DFT results

[SevenNet-0 (machine-learned potential)] ordered Sn₀.₂₅Si₀.₇₅ (#8), +1.5% biaxial strain in the (001) plane: lowest zone-center optical phonon frequency (negative if imaginary) = 71.89 cm^-1
[EAM (force field)] NiCuAl (#74), on the lattice of TiCuAl: lowest zone-center optical phonon frequency (negative if imaginary) = -125.5 cm^-1
[rVV10] 1T-NbSe₂, at 2 GPa: lowest zone-center optical phonon frequency (negative if imaginary) = 144.3 cm^-1
[PET-OMat-S+D3(BJ) (machine-learned potential)] gray As, -1.2% biaxial strain in the (0001) plane: lowest zone-center optical phonon frequency (negative if imaginary) = 177.0 cm^-1
[r2SCAN] MgLiVO₄ (#63), at 10 GPa: lowest zone-center optical phonon frequency (negative if imaginary) = 109.6 cm^-1
[GFN1-xTB (tight binding)] InGaAl₂P₄ (#111), +2.4% uniaxial strain along [001], other dimensions held: lowest zone-center optical phonon frequency (negative if imaginary) = 73.82 cm^-1
[r2SCAN+D3(BJ)] CS₂ (#15): lowest zone-center optical phonon frequency (negative if imaginary) = 57.08 cm^-1
[PBEsol] Ga₃Al₂AsBi₄ (#44): lowest zone-center optical phonon frequency (negative if imaginary) = 29.56 cm^-1
[rVV10] NaSnGaF₆ (#143): lowest zone-center optical phonon frequency (negative if imaginary) = 71.71 cm^-1
[GFN1-xTB (tight binding)] Ga₃AlAs₃Sb (#160), +3.6% shear strain between [0001] and [1-100]: lowest zone-center optical phonon frequency (negative if imaginary) = 15.91 cm^-1
[PBEsol] IrCuZnAl (I-4m2): lowest zone-center optical phonon frequency (negative if imaginary) = 104.0 cm^-1
[HSE06] Cu₂La₂Sb₂N (#139): lowest zone-center optical phonon frequency (negative if imaginary) = 29.15 cm^-1
[MACE-MPA-0 (machine-learned potential)] PbTa₂O₆ (#51): lowest zone-center optical phonon frequency (negative if imaginary) = -47.47 cm^-1
[PBEsol] InAl₆N₇ (#160): lowest zone-center optical phonon frequency (negative if imaginary) = 65.94 cm^-1, relative permittivity εr (electronic contribution, averaged over directions) = 5.112, long-wavelength index of refraction (isotropic average) = 2.261
[LDA] YClBr₂ (#12): lowest zone-center optical phonon frequency (negative if imaginary) = 38.83 cm^-1, relative permittivity εr (electronic contribution, averaged over directions) = 3.522, long-wavelength index of refraction (isotropic average) = 1.877
[r2SCAN+rVV10] PtTe₅ (#65), at 1.5 GPa: lowest zone-center optical phonon frequency (negative if imaginary) = 28.22 cm^-1
[r2SCAN+D3(BJ)] Xe (#194), at 4.5 GPa: lowest zone-center optical phonon frequency (negative if imaginary) = 44.57 cm^-1
[PET-OMat-S (machine-learned potential)] Sr4Sc4In3Ga (I4mm), -1% uniaxial strain along [110]: lowest zone-center optical phonon frequency (negative if imaginary) = 58.51 cm^-1
[PET-OMAD-S (machine-learned potential)] AgAlS₂ (#156), -1% biaxial strain in the (10-10) plane: lowest zone-center optical phonon frequency (negative if imaginary) = 52.87 cm^-1
[PET-OMat-S (machine-learned potential)] Zn6S3Se2Te (P31m): lowest zone-center optical phonon frequency (negative if imaginary) = 55.02 cm^-1, lattice thermal conductivity at room temperature, averaged over x, y and z = 8.612 W/m-K, κph(300 K) perpendicular to the c axis = 8.820 W/m-K, lattice thermal conductivity κL along c at room temperature = 8.194 W/m-K, κl,avg (300 K, no isotope scattering) = 8.894 W/m-K
[r2SCAN] cubic antiperovskite Ca₃GeO (#221): lowest zone-center optical phonon frequency (negative if imaginary) = 93.41 cm^-1
[r2SCAN] zeta′-Au₅Sn: lowest zone-center optical phonon frequency (negative if imaginary) = 33.80 cm^-1
[SevenNet-l3i5 (machine-learned potential)] Co₄Mn₃ (#166): lowest zone-center optical phonon frequency (negative if imaginary) = 57.59 cm^-1
[SevenNet-l3i5 (machine-learned potential)] AgAuCu₂Sn₈ (#139): lowest zone-center optical phonon frequency (negative if imaginary) = 22.53 cm^-1
[PET-MAD-S 1.6 (machine-learned potential)] LaAgCuIn₃ (#187): lowest zone-center optical phonon frequency (negative if imaginary) = 49.48 cm^-1
[r2SCAN+D3(BJ)] Tl₂Ga₂Se₃Te (#160), +2.4% biaxial strain in the (0001) plane, other dimensions held: lowest zone-center optical phonon frequency (negative if imaginary) = 14.93 cm^-1
[GFN1-xTB (tight binding)] spinel MgTi₂O₄, +1% uniaxial strain along [001]: lowest zone-center optical phonon frequency (negative if imaginary) = 69.08 cm^-1
[r2SCAN] BaPbO₃ (#148): lowest zone-center optical phonon frequency (negative if imaginary) = 93.15 cm^-1, relative permittivity εr (electronic contribution, averaged over directions) = 4.477, long-wavelength index of refraction (isotropic average) = 2.116, signed birefringence (nε − nω) = -0.171
[PBEsol] LiIBr₂ (#166): lowest zone-center optical phonon frequency (negative if imaginary) = 49.97 cm^-1
[r2SCAN] MnP-type NiSi, +2% biaxial strain in the (100) plane, other dimensions held: lowest zone-center optical phonon frequency (negative if imaginary) = 147.6 cm^-1
[r2SCAN+D3(BJ)] Sb2SnSe5 (P1), -0.8% biaxial strain in the (001) plane: lowest zone-center optical phonon frequency (negative if imaginary) = 36.94 cm^-1
[PBEsol] Ta₃W₂Ru (#123): lowest zone-center optical phonon frequency (negative if imaginary) = 80.87 cm^-1